r²SCAN+rVV10 gives KTl2RuBr8 in P2/m, monoclinic an occupied Ru 4d band centre relative to E_F of -2.31 eV, a number of 4p electrons per bromine atom in filled states of 5.3 and an occupied Br 4p band centre relative to E_F of -2.95 eV.
r²SCAN+rVV10 gives NiSnSe4 in C2/m, monoclinic an occupied Se 4p band centre relative to E_F of -3.29 eV.
r²SCAN+rVV10 predicts that Ba2LaSe3 in P-3m1 has an occupied Se 4p band centre relative to E_F of -3.76 eV.
r²SCAN+rVV10 gives Ba5LaSe6 in C2/m, monoclinic an occupied Se 4p band centre relative to E_F of -3.66 eV.